We ran r2SCAN on the (110) surface of La5PtZn4 (P4/mmm) (7.8 Å film) and found that its electronic DOS in a window of about ±0.2 eV centered on the Fermi energy is 0.828 states/eV per atom.
We ran HSE06 on hexagonal Ti3Ni3Ge2Si (P-62m, No. 189) and found that its electronic DOS in a window of about ±0.2 eV centered on the Fermi energy is 0.382 states/eV per atom.